Simulation summary

SnBa2Br in C2/m, #12
functional: r2SCAN+rVV10
absorptance averaged over the solar spectrum in the opaque limit: 66 %
VLT (10 nm film): 45 %
width of the energy range where the principal components of Re ε differ in sign: 0.00 eV
mean imaginary dielectric constant ε₂ due to interband transitions at wavelengths of 800 to 2500 nm: 8.6